## AgLiNd<sub>2</sub>Sb<sub>4</sub> (P-4m2)
PET-OMat-S (machine-learned potential) results
unit cell volume (Z = 1): 206.2 Å³